Formula, Symmetry, Method, Result
LaScO3, I4/mcm, SevenNet-0 (machine-learned potential), unit cell volume (20 atoms) 268.5 Å³
orthorhombic AuNb, "Pnma, orthorhombic", DFT (PBEsol), unit cell volume 276.9 Å³; number of formula units Z 8; volume per atom 17.31 Å³
orthorhombic TiPd2TlO5, "Imma, orthorhombic", r2SCAN meta-GGA, unit cell volume 458.6 Å³; number of formula units Z 4; volume per atom 12.74 Å³
Cs2AgCoCl6, P-3m1, r2SCAN meta-GGA, unit cell volume (10 atoms) 287.0 Å³
tetragonal ZrPCl, "P-4m2, tetragonal", MACE-MPA-0 (machine-learned potential), unit cell volume (6 atoms) 137.2 Å³
monoclinic Zn5MgSe6, "Cm, monoclinic", MACE-MPA-0 (machine-learned potential), unit cell volume 584.6 Å³; number of atoms in the cell 24; volume per atom 24.36 Å³
tetragonal NaK2OBr, "P4/mmm, tetragonal", DFT-LDA, unit cell volume 115.7 Å³; number of atoms in the cell 5; volume per atom 23.15 Å³
monoclinic Ge2H12Ga2N2, "P21/c, monoclinic", r²SCAN+rVV10, unit cell volume 436.4 Å³; number of atoms in the cell 36; volume per atom 12.12 Å³
cubic W3UN8, "Pm-3m, cubic", TM, unit cell volume 124.6 Å³; number of atoms in the cell 12
CoCuGa6, P-6m2, DFT (PBEsol), unit cell volume (8 atoms) 121.8 Å³
orthorhombic MnZn2PN4, "Amm2, orthorhombic", HSE06 hybrid DFT, unit cell volume 171.6 Å³; number of atoms in the cell 16
monoclinic Pb2KO4, "P2/m, monoclinic", r2SCAN meta-GGA, unit cell volume 132.0 Å³; number of formula units Z 1; volume per atom 18.85 Å³
rhombohedral HgCdS2, "R-3m, rhombohedral", DFT (PBEsol), unit cell volume (hexagonal axes) 240.2 Å³; number of formula units Z 3
orthorhombic GaInScMg, "Pmmm, orthorhombic", OFR2, unit cell volume 77.77 Å³; number of atoms in the cell 4
rhombohedral ZnRb4Sb2, "R-3m, rhombohedral", r²SCAN+SOC, unit cell volume (hexagonal axes) 1002 Å³; number of formula units Z 3
tetragonal Cr5Ge3, "I4/mcm, tetragonal", DFT (PBEsol), unit cell volume 393.0 Å³; number of atoms in the cell 32